According to HSE06, RbInMo₂O₈ [P-3m1] has a volume of the unit cell of 232.0 Å³ and a number of atoms in the cell of 12. According to SevenNet-l3i5 (machine-learned potential), AgAu₂O₂ [C2/m] has a cell volume V (Z = 2) of 177.5 Å³. According to r2SCAN, BaAg₃In [I4mm] has a unit cell volume of 261.9 Å³ and a number of formula units Z of 2. According to r2SCAN, ZrSnGe [Cmcm] has a conventional cell volume of 247.3 Å³ and a number of formula units Z of 4. According to r2SCAN, Ir₂HfSi [P6₃/mmc] has a unit cell volume of 127.6 Å³ and a number of atoms in the cell of 8. According to r²SCAN+rVV10, C4H2ClN3O2 [Pna21] has a unit cell volume (48 atoms) of 558.2 Å³. According to PBEsol, Ta₂NbAsSb₂ [Amm2] has a volume of the conventional unit cell of 233.0 Å³ and a number of atoms in the cell of 12. According to MACE-MPA-0 (machine-learned potential), K₂SnH₆ [P-3m1] has a cell volume (Z = 1) of 138.0 Å³. At the PBEsol level, MgSc3Au2 [P4/mmm] shows a unit cell volume (Z = 1) of 120.2 Å³. At the PBE level, rock-salt NaBr [Fm-3m] shows a unit cell volume of 220.9 Å³ and a number of atoms in the cell of 8. According to PBEsol, TiFe₂Rh [F-43m] has a cell volume V (16 atoms) of 203.8 Å³ and a volume per atom of 12.74 Å³. According to r2SCAN, Y₂Ga₃Al₃(BO₃)₈ [P1] has a unit-cell volume of 371.6 Å³, a number of formula units Z of 1 and a volume per atom of 9.290 Å³.